DFT results

Pr$_{2}$SeH$_{4}$ (R-3m)
functional: MACE-MPA-0 (machine-learned potential)
unit cell volume (hexagonal axes, Z = 3): 309.2 Å³

C$_{18}$H$_{16}$Cl$_{2}$N$_{4}$O$_{2}$Se$_{2}$ (P-1)
functional: r²SCAN+rVV10
unit cell volume (Z = 1): 475.8 Å³
volume per atom: 10.81 Å³